According to HSE06+D3, monoclinic B6Ba2H4O13 (space group P2_1, No. 4) has a volume of the unit cell of 485.0 Å³ and a number of atoms in the cell of 50.
According to r²SCAN, cubic GeMg4O8Sn (space group F-43m, No. 216) has a unit cell volume of 597.5 Å³ and a number of formula units Z of 4.
According to r2SCAN+rVV10, YZr3S6 (space group C2/m) has a unit cell volume of 435.0 Å³ and a number of formula units Z of 2.
At the rev-vdW-DF2 level, monoclinic PdS6Ta2 (space group C2/m, No. 12) shows a volume of the unit cell of 347.4 Å³ and a number of atoms in the cell of 18.
According to r²SCAN, hexagonal DyMn6Sn6 (space group P6/mmm, No. 191) has a cell volume V of 250.8 Å³ and a number of atoms in the cell of 13.
At the r2SCAN+D3(BJ) level, monoclinic Se10Sn3Zr2 (space group C2/m, No. 12) shows a unit-cell volume of 785.4 Å³ and a number of atoms in the cell of 30.
At the HISS+SOC level, trigonal C3Ge4Si (space group P3m1, No. 156) shows a volume of the conventional unit cell (Z = 1) of 116.6 Å³.
At the r²SCAN level, RuCoPtAl (space group F-43m) (remark: doubtful) shows a volume of the unit cell of 220.4 Å³ and a number of atoms in the cell of 16.
According to PET-OMAD-S (machine-learned potential), ZrSiS (space group P4/nmm) has a cell volume V (6 atoms) of 99.38 Å³ and a volume per atom of 16.56 Å³.
At the r²SCAN level, tetragonal GaGeLa (space group I4_1md, No. 109) shows a cell volume (12 atoms) of 280.8 Å³ and a volume per atom of 23.40 Å³.
According to HSE06, trigonal Al2AsIn4Sb5 (space group P3m1, No. 156) has a unit cell volume of 383.6 Å³ and a number of formula units Z of 1.
At the r²SCAN level, hexagonal U2Zr (space group P6/mmm, No. 191) shows a cell volume V (Z = 1) of 61.55 Å³.
At the PBEsol level, orthorhombic Al2BP3 (space group Immm, No. 71) (remark: doubtful: it relaxed to a cell whose proportions differ from the given one's by over 8%) shows a volume of the unit cell of 164.5 Å³ and a number of atoms in the cell of 12.
At the BEEF-vdW level, monoclinic HfP2Si (space group Pm, No. 6) shows a conventional cell volume (4 atoms) of 66.43 Å³.
At the optB86b-vdW level, La2Y2GeH2TeS2 (space group R3m) shows a cell volume (hexagonal axes, 30 atoms) of 640.2 Å³ and a volume per atom of 21.34 Å³.
According to r²SCAN, Pt5IrGe2Si (space group Amm2) has a unit cell volume of 274.6 Å³ and a number of formula units Z of 2.
At the r²SCAN level, hexagonal Co2IrPd2 (space group P-6m2, No. 187) shows a unit cell volume of 134.6 Å³ and a number of formula units Z of 2.
At the r²SCAN level, orthorhombic IrLuSe3 (space group Pnma, No. 62) shows a unit cell volume (20 atoms) of 418.0 Å³.
According to r²SCAN, triclinic lithium ditungstate (space group P-1, No. 2) has a unit cell volume (Z = 2) of 272.4 Å³.
According to HSE06, delta-bismuth triborate has a cell volume V of 352.4 Å³ and a number of atoms in the cell of 40.
At the PET-OMat-S (machine-learned potential) level, rhombohedral iridium trioxide (space group R-3c, No. 167) shows a volume of the unit cell (hexagonal axes, Z = 6) of 268.9 Å³.
At the r2SCAN+D3(BJ) level, rhombohedral bismuth selenide (space group R-3m, No. 166) shows a cell volume (hexagonal axes) of 435.0 Å³, a number of atoms in the cell of 15 and a volume per atom of 29.00 Å³.
At the vdW-DF-cx level, rhombohedral NiTa2V3 (space group R-3m, No. 166) shows a cell volume V (hexagonal axes) of 255.1 Å³ and a number of formula units Z of 3.
At the AM05 level, TiZn7 (space group Fm-3m) shows a volume of the conventional unit cell of 449.8 Å³ and a number of atoms in the cell of 32.
According to MACE-MPA-0+D3(BJ) (machine-learned potential), alpha-O8P2Sr3 has a conventional cell volume (hexagonal axes, 39 atoms) of 502.6 Å³.
At the MACE-MPA-0 (machine-learned potential) level, CaCu2P2 (space group I4/mmm) shows a conventional cell volume of 158.7 Å³ and a number of formula units Z of 2.
According to PBEsol, tetragonal BaBiBrS2 (space group I4mm, No. 107) has a unit cell volume of 314.2 Å³, a number of formula units Z of 2 and a volume per atom of 31.42 Å³.
At the PET-MAD-S 1.6 (machine-learned potential) level, PbZnSe2 (space group R-3m) shows a cell volume (hexagonal axes) of 284.0 Å³ and a number of atoms in the cell of 12.
According to HSE06, In5Ga3As8 (space group C2/m) has a cell volume V (32 atoms) of 685.5 Å³.
According to r2SCAN+rVV10, KGaI2 (space group Cmcm) has a cell volume V of 601.8 Å³ and a number of formula units Z of 4.
According to BEEF-vdW, trigonal CdSi2SrZn2 (space group P-3m1, No. 164) has a conventional cell volume of 127.7 Å³ and a number of formula units Z of 1.
At the r2SCAN+rVV10 level, orthorhombic silicon dichloride (space group Cmcm, No. 63) shows a volume of the conventional unit cell (Z = 4) of 343.7 Å³.